Calculations on Pm-3m NiAl(110) on C2/m Ga2O3(100) with r²SCAN+rVV10 yield a shortest distance across of 1.94 Å and an interface dipole of 0.86 eV.